Simulation summary

trigonal KSnIO6 (P312, no. 149) | DFT-HSE06 | total magnetic moment per formula unit 0.00 μB
Bi2AsS (R-3m) | r2SCAN+rVV10 | total magnetic moment 0.00 μB per formula unit
B1 silver monochloride | DFT-r2SCAN | total magnetic moment 0.00 μB/formula unit
sidorenkite (Na3MnCPO7) | DFT-PBEsol (remark: other calculations of this phase find no net moment) | total spin moment 5.00 μB per formula unit